First-principles data

rock-salt cadmium oxide, Y-for-Cd substitution (Y_{Cd}), under the most favorable growth conditions for the defect
functional: r2SCAN with HSE06 band edges
remark: further charges may be stable; Its formation energy is below zero at every Fermi level, so either the crystal takes up this defect in bulk, or a competing phase that would limit it isn't listed
formation energy with Fermi level at valence band top (charge +1): -2.00 eV